compound & symmetry & theory & binding energy of the lowest direct exciton [eV] & energy of the lowest bright exciton [eV] & refractive index at 589 nm with excitons \\
\hline
tetragonal ordered Ba0.5Ca0.5WO4 & I-4 & HSE06+BSE & 1.840 & 4.125 & 2.019 \\